DFT results

formula & symmetry & method & worst-axis ρ$_{0λ}$ [×10⁻¹⁶ Ω m²] \\
\hline
Ca-Pd-Ga compound Ca$_{2}$PdGa$_{5}$ & Cmcm, orthorhombic & DFT-r2SCAN & 42.7 \\